First-principles data

DFT (r2SCAN) run on CuO₆Sc₃ in Pbam, orthorhombic finished: heat of formation = -3.01 eV/atom